Li3CuTe2 [#115] by r2SCAN+rVV10 → magnetic moment 0.00 μB per formula unit
Li3AgZn [#160] by r2SCAN → total spin moment 0.00 μB/formula unit
zircon-type lutetium orthovanadate [#141] by r2SCANh → net magnetic moment 0.00 μB per formula unit
MnFe2Ga [#225] by vdW-DF-cx (remark: not the ground state) → total spin moment 2.05 μB per formula unit
Fe3PbSi2 [#187] by BEEF-vdW (remark: another spin order may be lower) → total magnetic moment 4.71 μB/formula unit
KNbV2O8 [#12] by r2SCAN+rVV10 → net magnetisation 0.00 μB per formula unit
Ta2VS6 [#162] by MS0 (remark: another spin order may be lower) → total spin moment 2.09 μB per formula unit
LuPtSi2 [#71] by r2SCAN → net magnetic moment 0.00 μB per formula unit
Ni9Pt2Ge [#123] by r2SCAN → net magnetisation 6.13 μB per formula unit
VNi [#221] by HSE06 (remark: another spin order may be lower) → magnetic moment 3.01 μB/formula unit
nickel oxide [#225] by HSE06 → magnetic moment 0.00 μB/formula unit
Ni2Fe3 [#71] by HSE06 (remark: doubtful: it relaxed to a cell whose proportions differ from the given one's by over 8%) → total spin moment per formula unit 10.70 μB
ScNbI6 [#10] by r2SCAN+D4 → net magnetic moment 0.00 μB per formula unit
La3AlO6 [#36] by r2SCAN+rVV10 → net moment 0.00 μB/formula unit
Hf3CoIrCuInSb2 [#156] by r2SCAN → magnetic moment per formula unit 0.00 μB
MnFe2Si [#225] by HSE06 (remark: other calculations of this phase find no net moment) → total magnetic moment 8.90 μB/formula unit